Compound & Space group & Case & Functional & Remark & Binding energy for single-He insertion [eV] & Relaxation volume Ω$_{rel}$ of an interstitial helium atom [Å3] \\
\hline
hexagonal La-Pd-Al compound La$_2$Pd$_7$Al$_{12}$ & P$\bar{6}$ & helium interstitial & r2SCAN meta-GGA & in a cell of 42 atoms & -1.78 & 4.0 \\